According to PBEsol+DMFT at 600 K with a fixed double counting, MnNi$_{5}$ [Cmmm] has a magnetic-ion contribution to the states at the poorer edge of the DMFT gap (0 if there is no gap or a wide band sets it) of 0.00 %. At the GGA-PBEsol level, a sheet of NpSO5 (remark: doubtful) shows a work function Φ of 6.30 eV. According to r²SCAN+U, Mg$_{30}$ZnNiO$_{32}$ [P4/mmm] has a ΔH$_{f}$ of -2.95 eV per atom. According to r²SCAN, NiMn2N2 [C2/m] has a V/N of 10.9 Å³ per atom. According to r²SCAN, Co$_{5}$Zn [P$\bar{6}$2m] has a site-projected magnetic moment of Zn of -0.05 μB. According to r²SCAN+rVV10 shifted to the HSE06 gap, RbTlMnSe$_{2}$ [C2/m] has a refractive index along a* (λ = 589 nm) of 2.43, a refractive index n along [010] at λ = 589 nm of 2.52 and a n$_{c}$(589 nm) of 2.63. At the r²SCAN level, CuAuIn$_{2}$ [Amm2] shows a ΔH$_{f}$ of -0.12 eV per atom. At the r²SCAN level, Ca$_{2}$Ni$_{4}$SiP$_{3}$ [P4mm] shows a reflectance at a wavelength of 450 nm of 42 %, a reflectance at a wavelength of 550 nm of 35 %, a reflectance at a wavelength of 633 nm of 38 % and a reflectance at a wavelength of 650 nm of 38 %. At the r²SCAN level, Nb$_{5}$PdAu$_{4}$ [P4/mmm] shows a reflectance at a wavelength of 450 nm of 50 %, a reflectance at a wavelength of 550 nm of 57 %, a reflectance at a wavelength of 633 nm of 61 % and a reflectance at a wavelength of 650 nm of 62 %. According to HSE06, glassy Al$_{2}$O$_{3}$-SrO-SiO$_{2}$ (molar ratio 52.7:38.2:9.2) (remark: a learned potential made the glass) has a computed band gap including tail states of 5.047 eV. According to r²SCAN, a (102)-oriented surface of MgZnO$_{2}$ [I$\bar{4}$2d] (top layer MgZnO$_{2}$, then MgZnO$_{2}$, from the bulk band edges) has a surface ionization energy of 6.04 eV. According to r²SCAN, CaNi5Sn3 [Cmcm] has a mean Bader effective charge Q$_{B}$ of Ca of 1.41 e, a mean Bader effective charge Q$_{B}$ of Ni of -0.34 e and a mean Bader effective charge Q$_{B}$ of Sn of 0.09 e.